First-principles data

1. lambda-LaBO3(0 1 1) slab: r2SCAN surface energy γ 0.95 J/m2
2. monoclinic C10H24BrN2NaO5 [C2], positive charge carriers (holes): r2SCAN + spin-orbit coupling (remark: The holes are so heavy that they may hop rather than move in bands, which the calculation assumes) peak thermoelectric power factor per relaxation time at 300 K 1.4 ×10¹⁰ W/(m K² s), peak thermoelectric power factor per relaxation time at 600 K 0.97 ×10¹⁰ W/(m K² s), peak thermoelectric power factor per relaxation time at 900 K 0.78 ×10¹⁰ W/(m K² s)
3. tetragonal intermetallic Pt4Zn3Al [I4/mmm]: r2SCAN computed band gap including spin-orbit coupling 0.00 eV
4. tetragonal Pb5Ga3F19 (lead gallium fluoride) [I4cm]: r2SCAN number of 6s electrons per lead atom in filled states 1.9, lead 6s band centre (filled states only, valence band top at zero) -4.26 eV, number of 6p electrons per lead atom in filled states 0.6, lead 6p band centre (filled states only, valence band top at zero) -3.22 eV, number of 4s electrons per gallium atom in filled states 0.4, gallium 4s band centre (filled states only, valence band top at zero) -6.14 eV
5. tetragonal Ga2SbSe4 [P4/nnc]: HSE06 computed E_g 2.48 eV
6. hexagonal intermetallic Ca4Au9Al13 [P-6m2]: r2SCAN PDOS(E_F) of calcium 3d orbitals per eV per atom of Ca 0.36, PDOS(E_F) of gold 5d orbitals per eV per atom of Au 0.079, PDOS(E_F) of aluminum 3p orbitals per eV per atom of Al 0.36
7. rhombohedral intermetallic CaSc2Pd4Zn [R-3m]: r2SCAN number of 3d electrons per scandium atom in filled states 1.7, E_F-referenced center of mass of the occupied Sc 3d partial DOS -2.53 eV, number of 4d electrons per palladium atom in filled states 9.4, E_F-referenced center of mass of the occupied Pd 4d partial DOS -3.41 eV, number of 3d electrons per zinc atom in filled states 10, E_F-referenced center of mass of the occupied Zn 3d partial DOS -7.32 eV
8. Rh(111) on Y2SiO5(001) (X2 oxyorthosilicate structure): r2SCAN+rVV10 with HSE06 band edges electron injection barrier 3.70 eV
9. orthorhombic Hf7Si (hafnium silicide) [Pca2_1]: r2SCAN total magnetic moment per atom 0.00 Bohr magnetons per atom
10. cubic Be3Mn4Si3O12Se [P-43n]: r2SCAN+U total magnetic moment per atom 0.00 Bohr magnetons per atom
11. SbOF [P21/c], (110) surface: r2SCAN+rVV10 surface energy γ 0.27 J/m2
12. hexagonal intermetallic Y4Al3 [P6/mmm]: r2SCAN (remark: metallic, and in good metals electrons carry most of the heat) Pugh's ratio B/G 1.47, longitudinal wave velocity 5.30 km s⁻¹, transverse speed of sound 3.16 km s⁻¹, v_m 3.50 km s⁻¹, characteristic Debye temperature Θ 359 K, minimum lattice thermal conductivity 0.77 W/(m·K)